First-principles data

When B6Ge2O16Sr3 (No. 2) is calculated with r2SCAN, the energy of formation is -2.69 eV per atom. When Cu3H2 (R-3c) is calculated with r2SCAN, the energy of formation is 0.18 eV per atom.